| Compound | Space group | Theory | Maximum local moment m_max [Bohr magnetons] | Volume magnetization μ_0M [T] | Energy of the lowest non-ferromagnetic order relative to the ferromagnetic state [meV per magnetic atom] |
|---|---|---|---|---|---|
| Cs₂MnRhH₆ | C2/m, no. 12 | r2SCAN | 3.48 | 0.26 | 2 |